Calculated properties

TlPO4 (Pnma), (021) surface by G0W0 from r²SCAN, with the vacuum from r²SCAN => surface ionization energy (G0W0) 9.05 eV, surface G0W0 electron affinity 5.61 eV